Simulation summary

## CaMgS₂ (calcium magnesium sulfide) in R-3m, no. 166, conduction electrons
HSE06 with spin–orbit coupling results
300 K Seebeck coefficient when doped to 1e+18 carriers per cubic centimeter: -501 μV/K
300 K Seebeck coefficient when doped to 1e+19 carriers per cubic centimeter: -305 μV/K
300 K Seebeck coefficient when doped to 1e+20 carriers per cubic centimeter: -128 μV/K
300 K Seebeck coefficient when doped to 1e+21 carriers per cubic centimeter: -33 μV/K

## 4H-AlN in P6₃mc, no. 186, conduction electrons
HSE06 with spin–orbit coupling results
300 K Seebeck coefficient when doped to 1e+18 carriers per cubic centimeter: -480 μV/K
300 K Seebeck coefficient when doped to 1e+19 carriers per cubic centimeter: -285 μV/K
300 K Seebeck coefficient when doped to 1e+20 carriers per cubic centimeter: -113 μV/K
300 K Seebeck coefficient when doped to 1e+21 carriers per cubic centimeter: -34 μV/K

## PtGeS in Pca2₁, no. 29, conduction electrons
r²SCAN with spin–orbit coupling results
remark: The undoped crystal's own electrons and holes change the coefficient by 10 μV/K or more up to 10¹⁸ per cm³ at 900 K, and the second set's often at heavier doping and lower temperature too. Those values hang on the gap, and on giving electrons and holes the same relaxation time. r2SCAN usually makes a gap too narrow. HSE06 gives these bands a gap of 1.39 eV
300 K Seebeck coefficient when doped to 1e+18 carriers per cubic centimeter: -408 μV/K
300 K Seebeck coefficient when doped to 1e+19 carriers per cubic centimeter: -227 μV/K
300 K Seebeck coefficient when doped to 1e+20 carriers per cubic centimeter: -93 μV/K
300 K Seebeck coefficient when doped to 1e+21 carriers per cubic centimeter: -40 μV/K

## Y3In3ZrSe8 in R-3m, holes
HSE06 with spin–orbit coupling results
300 K Seebeck coefficient when doped to 1e+18 carriers per cubic centimeter: 317 μV/K
300 K Seebeck coefficient when doped to 1e+19 carriers per cubic centimeter: 139 μV/K
300 K Seebeck coefficient when doped to 1e+20 carriers per cubic centimeter: 38 μV/K